Calculated properties

With PET-OMat-S (machine-learned potential), we obtain for rhombohedral Hf2V3Mn (space group No. 166) a conventional cell volume (hexagonal axes, Z = 3) of 282.9 Å³.

Calculations on monoclinic KGdSeS (space group No. 10) with HSE06 yield a conventional cell volume of 226.6 Å³ and a number of atoms in the cell of 8.

Calculations on monoclinic LiCrO2 (space group No. 12) with PBEsol yield a conventional cell volume (8 atoms) of 67.78 Å³.

With r²SCAN, we obtain for cubic CaSrGe (space group No. 216) a conventional cell volume of 409.2 Å³, a number of formula units Z of 4 and a volume per atom of 34.10 Å³.

With HSE06, we obtain for orthorhombic ScCoPtAg (space group No. 47) (remark: doubtful) a conventional cell volume (Z = 1) of 64.66 Å³.

Calculations on Ca2IrGe2 (space group P4/mbm) with r²SCAN yield a conventional cell volume (10 atoms) of 202.8 Å³.

Calculations on BaSrCo2O5 (space group P4/mbm) with PBE+U yield a conventional cell volume (Z = 2) of 252.2 Å³ and a volume per atom of 14.01 Å³.

Calculations on tetragonal Mn2CoAl (space group No. 136) with r²SCAN yield a conventional cell volume (Z = 4) of 208.3 Å³.